r2SCAN+U predicts that LiMnAlO4 [Imma] has a modulus of the manganese nuclear quadrupole coupling e²Qq/h of 26.8 MHz, a highest Mn NQR frequency of 7.70 MHz, a Vzz(Al) of -1.20 ×10²¹ V/m², a ηQ(Al) of 0.95, a modulus of the aluminum nuclear quadrupole coupling e²Qq/h of 4.24 MHz and a highest Al NQR frequency of 1.13 MHz. rMS-RPBEl gives BaOsF6 [R-3m] a maximum spin magnetic moment on a single atom of 1.617 Bohr magnetons. r2SCAN+U predicts that CaNiOs2O8 [Cmmm] has a Fermi-level DOS projected onto Ca 3d orbitals (per eV per Ca atom) of 0.034, a Fermi-level DOS projected onto Ni 3d orbitals (per eV per Ni atom) of 0.090, a Fermi-level DOS projected onto Os 5d orbitals (per eV per Os atom) of 0.89 and a Fermi-level DOS projected onto O 2p orbitals (per eV per O atom) of 0.16. HSE06 + spin-orbit coupling gives negative charge carriers (e⁻) in Sb2TeSe2 [R-3m] a Seebeck coefficient α for a doping density of 1e+18/cm³ at 600 K of -460 μV K⁻¹, a Seebeck coefficient α for a doping density of 1e+19/cm³ at 600 K of -302 μV K⁻¹, a Seebeck coefficient α for a doping density of 1e+20/cm³ at 600 K of -157 μV K⁻¹ and a Seebeck coefficient α for a doping density of 1e+21/cm³ at 600 K of -89 μV K⁻¹. HSE06 predicts that Mg2MnSe3 [Imm2] (parallel magnetic moments) has a theoretical VBM–CBM gap of 2.76 eV. r2SCAN predicts that Ca3In12Ga [P4/mmm] has a Ga 4p orbital occupancy per atom of 1.7 and a centre of gravity of the occupied Ga 4p states with respect to the Fermi energy of -3.74 eV. r2SCAN gives K2TeClF5 [P21/c] a formation energy from the elements of -2.50 eV per atom. r2SCAN+rVV10 gives Rb2KNpCl6 [P21/c] a magnetic moment at the Np site of 3.68 Bohr magnetons. r2SCAN gives LiBa3Pu2O9 [Cm] a net spin moment of 0.07 μ_B/atom. r2SCAN + spin-orbit coupling predicts that BaAl2Si2 [Cmcm] (remark: The undoped crystal's own electrons and holes change the coefficient by 10 μV/K or more up to 10²¹ per cm³ at 300 K, up to 10²¹ at 600 K and up to 10²¹ at 900 K, and the second set's often at heavier doping and lower temperature too. Those values, of which some even have their sign reversed, hang on the overlap, and on giving electrons and holes the same relaxation time. r2SCAN can close a real gap) has a thermoelectric power of the undoped crystal at room temperature with density-of-states scattering of 11 μV K⁻¹ and a thermoelectric power of the undoped crystal at 900 K with density-of-states scattering of 5 μV K⁻¹. r2SCAN+U+rVV10 predicts that CuMg3Cr8F48 [P-1] (remark: the magnetic order is undecided) has a maximum magnetic moment on an individual atom of 0.93 Bohr magnetons, a net magnetization of 0.12 T and a FM stabilisation energy against the most favourable competing order of -8 meV per magnetic atom. r2SCAN gives Zr6As2N [C2/m] a mean Bader charge on zirconium atoms of 0.95 e, a mean Bader charge on arsenic atoms of -1.88 e and a mean Bader charge on nitrogen atoms of -1.94 e. r2SCAN with HSE06 band edges predicts that interstitial Li in WO3 [P-421m] (in the growth that favours it most) (remark: The perfect crystal gains by a distortion that a defect or a carrier set off in another calculation, so it is probably unstable at 0 K, and these numbers are for the undistorted form) has a formation energy at the VBM for charge state +1 of -2.29 eV and a formation energy at the VBM for charge state 0 of 0.17 eV. r2SCAN+U gives BaBe2MnCl8 [R-3] a formation energy from the elements of -1.94 eV per atom. r2SCAN gives BaZn3(BO3)2F2 [P-3] (at T = 600 K) a cubic force at classical thermal amplitudes (% of harmonic) of 23, a % of heat-carrying phonon scattering from 4ph processes of 17 and a wave-like tunneling share of κL in percent of 37. r2SCAN gives Ni8In2As [P4/mmm] a 11 component of the elastic stiffness tensor in Voigt notation of 224 GPa, a 12 component of the elastic stiffness tensor in Voigt notation of 149 GPa, a 13 component of the elastic stiffness tensor in Voigt notation of 148 GPa, a 33 component of the elastic stiffness tensor in Voigt notation of 225 GPa, a 44 component of the elastic stiffness tensor in Voigt notation of 88.6 GPa and a 66 component of the elastic stiffness tensor in Voigt notation of 91.5 GPa.